DFT results

compound	space group	system	method	result	experimental value
rhombohedral boron nitride	-	at 2 GPa	HSE06+BSE	binding energy of the lowest direct exciton 0.776 eV; energy of the lowest bright exciton 5.258 eV; refractive index at 589 nm with excitons 2.224	BN (hexagonal, P63/mmc) at ambient pressure: exciton binding energy 130 meV; BN (phase not stated) at ambient pressure: refractive index 2.117 (at 589 nm, cation coordination 4, mean if anisotropic)
PtHfO<sub>4</sub>	P2/m	-	DFT (r2SCAN)	lattice thermal conductivity along a at 300 K by the Boltzmann equation in r2SCAN 14.66 W/(m K); lattice thermal conductivity along b at 300 K by the Boltzmann equation in r2SCAN 34.95 W/(m K); lattice thermal conductivity along c at 300 K by the Boltzmann equation in r2SCAN 17.46 W/(m K); free path beyond which half of the heat is carried at 300 K by the Boltzmann equation in r2SCAN 86.7 nm; mean lattice thermal conductivity with one isotope of each element at 300 K by the Boltzmann equation in r2SCAN 22.49 W/(m K); share of the heat-carrying phonons' scattering that is by four-phonon collisions at 300 K by the Boltzmann equation in r2SCAN 3.1 %	-
YScGeO<sub>5</sub>	C2/c	(11-2) face, outermost layer O, subsurface O and O	DFT (r2SCAN)	filled surface states above valence top 0.18 eV; tensile surface stress averaged over directions -1.1 N/m	-
YSi<sub>3</sub>N<sub>5</sub>	P2<sub>1</sub>2<sub>1</sub>2<sub>1</sub>	at 600 K	DFT (r2SCAN)	lattice thermal conductivity within one 100 nm grain (a) 2.6 W/(m K); lattice thermal conductivity within one 100 nm grain (b) 2.5 W/(m K); lattice thermal conductivity within one 100 nm grain (c) 2.2 W/(m K)	-